DFT results

9R-zinc sulfide | r2SCAN+D3(BJ)-ATM | unit cell volume (hexagonal axes) 348.5 Å³ | number of atoms in the cell 18
orthorhombic Mn3 Si4 Ti2 [Cmce] | r²SCAN | unit cell volume 476.6 Å³ | number of atoms in the cell 36
cubic magnesium bismuthide (Mg₃Bi₂) [Pn-3m] | MACE-MPA-0 (machine-learned potential) | unit cell volume (10 atoms) 326.6 Å³ | volume per atom 32.66 Å³
cubic Pt1 Ru1 W6 [Pm-3] | r²SCAN | unit cell volume 124.6 Å³ | number of atoms in the cell 8
orthorhombic B4 Co2 Mo1 [Immm] | PET-OMat-S (machine-learned potential) | unit cell volume 115.3 Å³ | number of formula units Z 2 | volume per atom 8.234 Å³
tetragonal Al2 Fe1 La1 Zn1 [P4/mmm] | r²SCAN | unit cell volume 99.10 Å³ | number of formula units Z 1
trigonal As1 Ga2 In2 N3 [P3m1] | r2SCAN+D3(BJ) | unit cell volume 128.8 Å³ | number of atoms in the cell 8
trigonal C5 Hf1 Si4 [P3m1] | GFN1-xTB (tight binding) | unit cell volume 122.8 Å³ | number of atoms in the cell 10
rhombohedral Au1 Sb1 Te3 [R-3m] | r2SCAN+D4 | unit cell volume (hexagonal axes, 30 atoms) 840.0 Å³
MgTiSe3 [Cm] | GGA-PBEsol | unit cell volume (Z = 4) 440.5 Å³
monoclinic niobium oxide dibromide (NbOBr₂) [C2] | r2SCAN+rVV10 | unit cell volume (Z = 4) 365.3 Å³ | volume per atom 22.83 Å³
Au4B4TeSSe6 [P1] | HSE | unit cell volume (16 atoms) 303.5 Å³
CaScAg2Ge2 [P-3m1] | r²SCAN | unit cell volume 123.4 Å³ | number of atoms in the cell 6
monoclinic Mn9 Sc1 W2 [C2] | r²SCAN | unit cell volume (Z = 2) 346.3 Å³ | volume per atom 14.43 Å³
Sc6AsN5 [P31m] | GGA-PBEsol | unit cell volume (Z = 1) 185.3 Å³
CsRbZnSe [F-43m] | WC | unit cell volume 525.8 Å³ | number of atoms in the cell 16 | volume per atom 32.86 Å³
tetragonal manganese gallate (MnGa₂O₄) [I-4] | LDA | unit cell volume (14 atoms) 183.2 Å³
cubic Ir1 Mn3 Si1 [P2₁3] | GGA-PBEsol | unit cell volume 244.4 Å³ | number of atoms in the cell 20
tetragonal Ga2 N1 Sc4 [I4/mmm] | r²SCAN | unit cell volume (14 atoms) 261.1 Å³ | volume per atom 18.65 Å³
orthorhombic As1 Ca2 Ir1 [Amm2] | r2SCAN+rVV10 | unit cell volume 184.9 Å³ | number of atoms in the cell 8
cubic Al1 Hf1 Li1 Pd1 [F-43m] | MS2 | unit cell volume 247.3 Å³ | number of atoms in the cell 16 | volume per atom 15.46 Å³
cubic yttrium hexaboride (YB₆) [Pm-3m] | PET-OMat-S (machine-learned potential) | unit cell volume (Z = 1) 68.86 Å³
Sb3Se2 [C2/m] | SG4 | unit cell volume (Z = 2) 265.1 Å³
monoclinic Au6 Cs1 Fr1 Se4 [C2/m] | GAM | unit cell volume 893.7 Å³ | number of atoms in the cell 24 | volume per atom 37.24 Å³